First-principles data

Ba3Zn2Sb4 (C2/m) was studied in r²SCAN+rVV10, where its enthalpy of formation equals -0.93 eV atom⁻¹.

rhombohedral Mg$_{2}$Pb$_{3}$SSe$_{4}$ (R3m) was studied in vdW-DF-C09 (remark: doubtful: it includes the strain energy of another functional's geometry), where its enthalpy of formation equals -0.70 eV atom⁻¹.

orthorhombic Rh$_{5}$RuAl$_{6}$ (Cmmm) was studied in HSE06 hybrid DFT, where its enthalpy of formation equals -1.33 eV atom⁻¹.

Within DFT (PBEsol), tetragonal Cu$_{2}$CoSiTe$_{4}$ (I$\bar{4}$2m) (remark: not the ground state) is found to have an enthalpy of formation of 0.02 eV atom⁻¹.

Within r²SCAN+rVV10, monoclinic Rb$_{2}$MgHf$_{2}$Se$_{6}$ (C2/m) is found to have an enthalpy of formation of -1.57 eV atom⁻¹.

monoclinic Li$_{5}$GaS$_{4}$ (P2$_{1}$/m) was studied in r2SCAN meta-GGA, where its enthalpy of formation equals -1.37 eV atom⁻¹.

tetragonal Mn(BH$_{4}$)$_{2}$ (I4$_{1}$/acd) was studied in r2SCAN meta-GGA, where its enthalpy of formation equals -0.12 eV atom⁻¹.

When ThN (Fm-3m) is measured, the formation enthalpy is -93.5 kcal/mol, or -2.03 eV/atom (single crystal, 298 K). Within AM05, rock-salt ThN (Fm$\bar{3}$m) is found to have an enthalpy of formation of -1.59 eV atom⁻¹.